Simulation summary

Ca$_{4}$MgZn$_{2}$ (space group R-3m); DFT (r2SCAN); field gradient Vzz (Mg) -0.02 ×10²¹ V/m²; field gradient Vzz (Zn) 1.07 ×10²¹ V/m²; field gradient's asymmetry (Zn) 0.00; quadrupole coupling size (Zn) 3.17 MHz; highest NQR line (Zn) 0.950 MHz
a-Zn-Sn-In-O (cation ratio Zn:Sn:In = 61:21:18); r²SCAN+rVV10 (remark: a learned potential made the glass); density 6.163 g/cm³; Young's modulus 107.690 GPa; mean coordination of the cations 4.844; mean bond length 2.048 Å; formation energy -1.656 eV/atom
Ga$_{2}$Na$_{2}$STe$_{3}$ (space group C2); r²SCAN+rVV10; distance to the next valence band 0.45 eV
GaAs (space group P42/mnm), at 600 K; r²SCAN+rVV10; frequency below which heat is carried in 100 nm grains (50%) 71 cm-1; frequency below which heat is carried in 100 nm grains (90%) 151 cm-1